First-principles data

[r2SCAN+rVV10] Rb₂CdNp₃S₈ in Cm, #8: cohesive energy per atom = 4.60 eV/atom, mass density = 4.70 g cm⁻³, formation energy per atom including spin-orbit coupling = -1.589 eV/atom
[hybrid DFT (HSE06)] CuGaGeS₄ in I-4, #82: heat of formation = -0.56 eV/atom
[DFT (r2SCAN)] HoNi2Si2 in I4/mmm: (1/ρ)(dρ/dT) at 300 K = 0.38 % per K, volume resistivity at 77 K = 2.4 μΩ·cm, resistivity of a 8 nm nanowire along the most favorable of the three axes at 300 K = 19 μΩ·cm, current-weighted average electron MFP ⟨ℓ⟩ at 300 K = 7.0 nm, τ_Drude (300 K) = 11 fs, electronic heat conductivity λ_e at 300 K by the Wiedemann–Franz–Lorenz law = 44 W/m-K
[r2SCAN+rVV10] Rb₃Dy₂YS₆ in C2/m, #12: avg. Bader vol. (Rb) = 27.0 Å3, avg. Bader vol. (Dy) = 15.8 Å3, avg. Bader vol. (Y) = 14.6 Å3, avg. Bader vol. (S) = 32.6 Å3
[DFT (r2SCAN)] Bi2AlS4I in C2/m, +2% biaxial strain in the (001) plane, other dimensions held: avg. NN distance r_NN = 2.624 angstrom, shortest S–neighbor distance in the first coordination shell = 2.348 angstrom, longest S–X distance (X = first-shell neighbor) = 2.669 angstrom
[r2SCAN+U] MgVP2O7 in C2: calculated bandgap energy = 3.26 eV
[r2SCAN+rVV10] 4H-NbSe2 in P-6m2: modulus of rigidity (G) = 26.5 GPa, Young modulus = 66.5 GPa, Poisson coefficient = 0.25, mass density = 6.20 g cm⁻³, bulk modulus = 35.0 GPa, universal anisotropy index A^U = 3.7; vs measured: density 6.28 g/cm³ (layered hexagonal); NbSe2 (P63/mmc): bulk modulus 41 GPa
[hybrid DFT (HSE06)] monoclinic HfO₂ in P2₁/c, #14, tin dopant on a hafnium site adjacent to an yttrium dopant on a hafnium site (Sn_Hf–Y_Hf) (remark: shallow levels aren't counted): q_max (most positive stable charge) = 1 e, lower limit of the stable charge-state range = -3 e
[r2SCAN+rVV10] AgLaOS (001) covered by MgCN₂ (01-12), lattice match 2: shortest film–substrate distance = 2.24 angstrom, interface dipole potential step ΔV = -0.00206 eV
[PET-OMat-S (machine-learned potential)] TiNb₂Ru₃ in P4/mmm, #123: VRH shear modulus G = 68.97 GPa, aggregate Young's modulus Y (VRH) = 187.3 GPa, single-crystal elastic constant C11 = 325.7 GPa, single-crystal elastic constant C12 = 153.3 GPa, single-crystal elastic constant C13 = 182.1 GPa, single-crystal elastic constant C33 = 289.0 GPa
[r2SCAN+rVV10 and r2SCAN] As₂Te₂Se in R-3m, #166: electron polaron coupling constant α = 0.221, polaronic binding energy of a conduction electron = 4.1 meV, effective mass of the electron polaron = 0.11 m0, hole polaron coupling constant (Froehlich alpha) = 0.368, h⁺ polaron binding energy = 7.1 meV, polaron-renormalised hole mass = 0.29 m0
[GAM] Zr₄PtCu in P2/m, #10: mean density of states in a window of roughly ±0.4 eV centred on E_F = 0.767 states/eV per atom
[DFT (r2SCAN)] La2YCu6 in P6/mmm (remark: metallic, and in good metals electrons carry most of the heat): Pugh's ratio B/G = 3.96, longitudinal sound velocity = 3.82 km/s, transverse elastic wave velocity v_t = 1.66 km/s, average sound velocity = 1.87 km/s, T_Debye = 206 K, theoretical minimum κ_L = 0.54 W/m-K
[DFT (PBEsol)] ScHfSb in P4/nmm, #129, neutral antisite antimony on the scandium sublattice (Sb_Sc), 24-atom simulation cell: mean density of states in a window of roughly ±0.4 eV centred on E_F = 0.802 states/eV per atom
[DFT (r2SCAN)] Sr₂MnRh₃Sb₄ in P-4m2, #115: average volume per atom = 22.7 Å³/atom
[r2SCAN+U] LiAgCo₂F₈ in Cmmm, #65: V_zz at the Co nucleus = 12.8 ×10²¹ V/m², η of the EFG at Co = 0.08, absolute value of eQV_zz/h at the cobalt nucleus = 130 MHz, max. NQR freq. (Co) = 27.8 MHz
[r2SCAN+rVV10] SrSn₃Se₄ in Cmmm, #65, tin-119 Mössbauer spectra: mean isomer shift δ with respect to CaSnO₃ or SnO₂ = 3.82 mm/s
[DFT (r2SCAN)] La4RuGa in C2/c: resistivity × MFP, worst axis = 46.4 ×10⁻¹⁶ Ω m², charge-current spin polarization P_j = 18 %
[r2SCAN+rVV10] C₁₃H₁₉NO₂ in P-1, #2: average net Bader charge per C atom = 0.22 e, average net Bader charge per H atom = 0.05 e, average net Bader charge per O atom = -1.23 e, average net Bader charge per N atom = -1.36 e
[hybrid DFT (HSE06)] RuOs₂Al₂Ge₃ in P-4n2, #118: average volume per atom = 14.7 Å³/atom
[r2SCAN with HSE06 band edges] sinoite (Si₂ON₂), nickel dopant on a silicon site (Ni_Si) (remark: further charges may be stable): (+1/0) donor level above the valence band = 0.64 eV, (+1/0) donor level below the conduction band = 5.96 eV, (0/-1) acceptor level above the valence band = 1.54 eV, (0/-1) acceptor level below the conduction band = 5.06 eV, (-1/-2) double acceptor level above the valence band = 3.77 eV, (-1/-2) double acceptor level below the conduction band = 2.84 eV
[DFT (PBEsol)] MnPt₃O₈, 2D slab: ionization potential (IP) = 7.00 eV
[r2SCAN with the coupling to phonons] Sc₄As₃S in Cmmm, #65: γ (r2SCAN, with SOC correction if any) = 5.27 mJ/(mol K²)
[HSE06+SOC] InAl₃N₄ in Cm, #8, p-type carriers: thermoelectric power (TEP) at 300 K with doping of 1e+18 per cubic centimetre = 633 μV K⁻¹, thermoelectric power (TEP) at 300 K with doping of 1e+19 per cubic centimetre = 435 μV K⁻¹, thermoelectric power (TEP) at 300 K with doping of 1e+20 per cubic centimetre = 239 μV K⁻¹, thermoelectric power (TEP) at 300 K with doping of 1e+21 per cubic centimetre = 68 μV K⁻¹
[DFT (r2SCAN)] LaAuSb2 in P4/nmm: energy below which phonons contribute half of the electrical resistivity at 77 K = 8.7 meV
[diffusion Monte Carlo on cohesion (with LDA's fixed nodes)] Mg₅SeS₄ in C2/m, #12: cohesive energy E_coh from diffusion quantum Monte Carlo = 3.87 eV/atom
[r2SCAN+rVV10] PbHgI2 in R3m: centre of gravity of the occupied I 5p states with respect to the top of the valence band = -2.23 eV
[DFT (r2SCAN)] Ga₂₀Nb₄PO₃₉N in P1, #1: saturation magnetic polarisation J_s = 0.00 T
[hybrid DFT (HSE06)] MnFeNi4GaSi in P4mm, 2 + 2 superlattice: magnetization M = 1.12 μB per atom
[r2SCAN+rVV10] Mg₄Te₃Se in P-4m2, #115: magnetization M = 0.00 μB per atom
[r2SCAN+rVV10] Sn₄H₈N₂S₂ in C2/c, #15, under biaxial strain of +2% in the (001) plane: unit-cell parameter a = 14.55 angstrom, b = 5.658 angstrom, c-axis lattice parameter = 13.28 angstrom, mass density = 3.545 g cm⁻³, avg. NN distance r_NN = 1.768 angstrom, shortest H–neighbor distance in the first coordination shell = 1.706 angstrom
[DFT (r2SCAN)] ErAsSe in Pnma, #62: absorptive part of the interband relative permittivity at 0.5 eV = 20, absorptive part of the interband relative permittivity at 0.75 eV = 25, absorptive part of the interband relative permittivity at 1 eV = 17, absorptive part of the interband relative permittivity at 1.25 eV = 21, absorptive part of the interband relative permittivity at 1.5 eV = 18, absorptive part of the interband relative permittivity at 2 eV = 14